{"formula": "β-Ga2O3", "sg": "C2/m", "case": "Mg on Ga's site next to interstitial H", "xc": "HSE", "net spin moment at charge +1 [μ_B]": 1, "net spin moment at charge 0 [μ_B]": 0}
{"formula": "α-quartz silicon dioxide", "case": "Ga(Si)-Ga(Si)", "xc": "HSE", "net spin moment at charge 0 [μ_B]": 0, "net spin moment at charge -1 [μ_B]": 1, "net spin moment at charge -2 [μ_B]": 0}
{"formula": "cubic yttria", "sg": "Ia-3, no. 206", "case": "Ge(Y) defect", "xc": "HSE", "net spin moment at charge +1 [μ_B]": 0, "net spin moment at charge -1 [μ_B]": 0}